Computed values

[PBEsol+DMFT at 600 K with a fixed double counting] arsenopyrite (FeAsS): share of the density of states projected onto magnetic ions at the poorer gap edge in dynamical mean-field theory (0 if there is no gap or a wide band sets it) = 0.00 %
[PBEsol+DMFT at 600 K with a fixed double counting] Nb₃Ni₃C (Fd3̄m): share of the density of states projected onto magnetic ions at the poorer gap edge in dynamical mean-field theory (0 if there is no gap or a wide band sets it) = 0.00 %
[r²SCAN+DMFT at 600 K with a fixed double counting] Fe₅CoGa₂ (Pbam), double counting: fixed, bands: r2scan, kelvin: 600: share of the density of states projected onto magnetic ions at the poorer gap edge in dynamical mean-field theory (0 if there is no gap or a wide band sets it) = 0.00 %, mean persistent Fe moment (DMFT) = 1.63 μB
[PBEsol+DMFT at 600 K with a fixed double counting] ZrNb7 (R-3m): share of the density of states projected onto magnetic ions at the poorer gap edge in dynamical mean-field theory (0 if there is no gap or a wide band sets it) = 0.00 %
[PBEsol+DMFT at 600 K with a fixed double counting] YMn₄Al₈ (I4/mmm): share of the density of states projected onto magnetic ions at the poorer gap edge in dynamical mean-field theory (0 if there is no gap or a wide band sets it) = 0.00 %, mean persistent Mn moment (DMFT) = 1.84 μB
[PBEsol+DMFT at 600 K] ScIr2O6 (P42/mnm), double counting: following, bands: pbesol, kelvin: 600: share of the density of states projected onto magnetic ions at the poorer gap edge in dynamical mean-field theory (0 if there is no gap or a wide band sets it) = 0.00 %
[r²SCAN+DMFT at 600 K with a fixed double counting] Fe₂Be (I4/mcm): share of the density of states projected onto magnetic ions at the poorer gap edge in dynamical mean-field theory (0 if there is no gap or a wide band sets it) = 0.00 %
[r²SCAN+DMFT at 600 K with a fixed double counting] Nb₂Mn (P4₂/mnm), double counting: fixed, bands: r2scan, kelvin: 600: share of the density of states projected onto magnetic ions at the poorer gap edge in dynamical mean-field theory (0 if there is no gap or a wide band sets it) = 0.00 %
[PBEsol+DMFT at 600 K with a fixed double counting] Cu2Sb-type MnAlGe (P4/nmm): share of the density of states projected onto magnetic ions at the poorer gap edge in dynamical mean-field theory (0 if there is no gap or a wide band sets it) = 0.00 %, mean persistent Mn moment (DMFT) = 2.15 μB
[PBEsol+DMFT at 600 K with a fixed double counting] Mo2FeB2 (P4/mbm): share of the density of states projected onto magnetic ions at the poorer gap edge in dynamical mean-field theory (0 if there is no gap or a wide band sets it) = 0.00 %
[r²SCAN+DMFT at 600 K with a fixed double counting] KNaTi₂Te₄ (P2/c), double counting: fixed, bands: r2scan, kelvin: 600: share of the density of states projected onto magnetic ions at the poorer gap edge in dynamical mean-field theory (0 if there is no gap or a wide band sets it) = 0.00 %
[r²SCAN+DMFT at 600 K with a fixed double counting] HfTa₂C₃ (Immm): share of the density of states projected onto magnetic ions at the poorer gap edge in dynamical mean-field theory (0 if there is no gap or a wide band sets it) = 0.00 %
[PBEsol+DMFT at 600 K with a fixed double counting] NiPd₆Sn (Fm3̄m), double counting: fixed, bands: pbesol, kelvin: 600: share of the density of states projected onto magnetic ions at the poorer gap edge in dynamical mean-field theory (0 if there is no gap or a wide band sets it) = 0.00 %
[PBEsol+DMFT at 600 K with a fixed double counting] Mn₂Fe₅Al (I4/mmm): share of the density of states projected onto magnetic ions at the poorer gap edge in dynamical mean-field theory (0 if there is no gap or a wide band sets it) = 0.00 %
[r²SCAN+DMFT at 600 K with a fixed double counting] Co4Rh5Pt (Amm2): share of the density of states projected onto magnetic ions at the poorer gap edge in dynamical mean-field theory (0 if there is no gap or a wide band sets it) = 0.00 %
[PBEsol+DMFT at 600 K with a fixed double counting] Ni₆PdPt (Fm3̄m), double counting: fixed, bands: pbesol, kelvin: 600: share of the density of states projected onto magnetic ions at the poorer gap edge in dynamical mean-field theory (0 if there is no gap or a wide band sets it) = 0.00 %
[PBEsol+DMFT at 600 K with a fixed double counting] ScCo₂Sn (I4/mmm), double counting: fixed, bands: pbesol, kelvin: 600: share of the density of states projected onto magnetic ions at the poorer gap edge in dynamical mean-field theory (0 if there is no gap or a wide band sets it) = 0.00 %